Calculated properties

YAu4Sn (P6/mmm) by r2SCAN → cell volume 124.4 Å³, number of formula units Z 1